At the r2SCAN+rVV10 level, ZnBr2 (I4_1/acd, no. 142) shows a conventional cell volume of 2742 Å³ and a number of atoms in the cell of 96. At the PET-OMat-S (machine-learned potential) level, Ta3NbC4 (Pm-3m) shows a conventional cell volume (8 atoms) of 90.20 Å³. At the r2SCAN level, Sr2Mg3GaSn4 (P-4m2, no. 115) shows a conventional cell volume of 276.4 Å³ and a number of formula units Z of 1. According to r2SCAN, Cs3KCu2F9 (P-3m1) has a conventional cell volume of 249.4 Å³ and a number of atoms in the cell of 15. At the r2SCAN level, TiCoP (Pnma, no. 62) shows a conventional cell volume of 143.9 Å³ and a number of atoms in the cell of 12. According to r2SCAN, Rb2KAg3Bi2 (R-3m) has a conventional cell volume (hexagonal axes) of 826.0 Å³ and a number of atoms in the cell of 24. According to optPBE-vdW, Mg3Pt2Sn2 (R-3m) has a conventional cell volume (hexagonal axes) of 422.3 Å³ and a number of atoms in the cell of 21. At the r2SCAN level, Ba3Ge4 (Immm, no. 71) shows a conventional cell volume of 429.9 Å³ and a number of formula units Z of 2. At the HSE06 level, Cd5MgS4Te2 (P3m1, no. 156) shows a conventional cell volume of 336.8 Å³ and a number of formula units Z of 1. According to optB86b-vdW, RbOH·H2O (Cmc21) has a conventional cell volume of 275.0 Å³, a number of atoms in the cell of 24 and a volume per atom of 11.46 Å³. At the r2SCAN level, K2MgTiS4 (P2, no. 3) shows a conventional cell volume (8 atoms) of 175.3 Å³. At the PET-OMAD-S (machine-learned potential) level, CdZn2Se2Te (P3m1) shows a conventional cell volume (6 atoms) of 156.6 Å³.